Simulation summary

When CsTiF5 (space group Pnma) is calculated with r2SCAN+rVV10, the unit cell volume (28 atoms) is 477.7 Å³.

When Tl-2212 (Tl2Ba2CaCu2O8) is calculated with LAK, the unit cell volume (30 atoms) is 462.0 Å³ and the volume per atom is 15.40 Å³.

When double perovskite La2MgTiO6 is calculated with r2SCAN+D4, the unit cell volume (Z = 2) is 242.4 Å³ and the volume per atom is 12.12 Å³.

We ran r2SCAN meta-GGA on In5Ga (space group Cmmm) and found that its unit cell volume is 300.5 Å³ and its number of formula units Z is 2.

When IrGe (space group Pnma) is calculated with HSE12, the unit cell volume (8 atoms) is 122.4 Å³.

When Rh5Sn3 (space group Cmmm) is calculated with GGA-PBEsol, the unit cell volume is 252.0 Å³, the number of atoms in the cell is 16 and the volume per atom is 15.75 Å³.

We ran r2SCAN meta-GGA on Ga5BP6 (space group Pmm2) and found that its unit cell volume is 223.9 Å³, its number of atoms in the cell is 12 and its volume per atom is 18.66 Å³.

When Mo3Ru4Al (space group Cmmm) is calculated with SOGGA, the unit cell volume (16 atoms) is 223.2 Å³.

When Ba2IrAuCd4 (space group Amm2) is calculated with GGA-PBEsol, the unit cell volume (16 atoms) is 406.0 Å³.

When Ti3SSe3Te2 (space group P3m1) is calculated with DFT-LDA, the unit cell volume is 193.2 Å³ and the number of atoms in the cell is 9.

When Ca5Ru2Ge (space group I4/mcm) is calculated with r2SCAN meta-GGA, the unit cell volume is 843.2 Å³ and the number of formula units Z is 4.

We ran r2SCAN+rVV10 on C22H32N6O6 (space group P-1) and found that its unit cell volume is 543.8 Å³, its number of atoms in the cell is 66 and its volume per atom is 8.240 Å³.

When MgAl2GeO6 (space group R-3) is calculated with BLYP, the unit cell volume (hexagonal axes, 30 atoms) is 316.6 Å³.

When rock-salt CoO (space group Fm-3m) is calculated with GGA-PBE, the unit cell volume is 73.76 Å³ and the number of atoms in the cell is 8.

We ran HSE06 hybrid DFT on Rb2Li2ThO4 (space group C2/m) and found that its unit cell volume (18 atoms) is 292.4 Å³ and its volume per atom is 16.24 Å³.

We ran GGA-PBEsol on Ba2O5I (space group C2) and found that its unit cell volume (Z = 2) is 329.0 Å³.

When Zn2Al4Cr3Te12 (space group C2/m) is calculated with r2SCAN+rVV10, the unit cell volume (42 atoms) is 1234 Å³.

We ran GGA-PBE on ZrTiSi2 (space group Pmc2_1) and found that its unit cell volume (8 atoms) is 131.6 Å³.

When Mg2Fe2Se5 (space group P2_1/m) is calculated with r2SCAN+rVV10, the unit cell volume (Z = 4) is 803.9 Å³.

When Cu3ZnSn2O6 (space group P4mm) is calculated with r2SCAN+rVV10, the unit cell volume (12 atoms) is 171.7 Å³.

When Au is calculated with DFT-LDA, the unit cell volume (4 atoms) is 67.14 Å³ and the volume per atom is 16.78 Å³.

We ran r2SCAN+D3(BJ) on SrCaBi4O8 (space group Cm) and found that its unit cell volume is 487.3 Å³ and its number of formula units Z is 2.

We ran optB88-vdW on YNiP2 (space group I-4m2) and found that its unit cell volume (Z = 2) is 135.1 Å³.

When LaNiP (space group P6_3/mmc) is calculated with r2SCAN meta-GGA, the unit cell volume (12 atoms) is 230.2 Å³.

We ran MACE-MPA-0 (machine-learned potential) on Ba3ZrPb2O9 (space group P4/mmm) and found that its unit cell volume is 241.6 Å³, its number of formula units Z is 1 and its volume per atom is 16.11 Å³.

When Pb3Si4Ge7 (space group R3m) is calculated with GGA-PBEsol, the unit cell volume (hexagonal axes, Z = 3) is 1064 Å³.

We ran r2SCAN+rVV10 on WBi (space group P-4m2) and found that its unit cell volume is 1953 Å³ and its number of atoms in the cell is 80.

When Mg3Sc4Zr (space group P4/mmm) is calculated with GGA-PBEsol, the unit cell volume is 182.6 Å³ and the number of formula units Z is 1.

We ran r2SCAN meta-GGA on AlGaV2O8 (space group Cm) and found that its unit cell volume is 263.4 Å³ and its number of formula units Z is 2.

We ran OFR2 on HfCo2In (space group Fm-3m) and found that its unit cell volume (Z = 4) is 233.4 Å³.

We ran BLYP on WNi2Si3 (space group Pmc2_1) and found that its unit cell volume (12 atoms) is 165.7 Å³ and its volume per atom is 13.81 Å³.

When Ti6Ge2Pt (space group P-62m) is calculated with r2SCAN meta-GGA, the unit cell volume is 147.8 Å³ and the number of atoms in the cell is 9.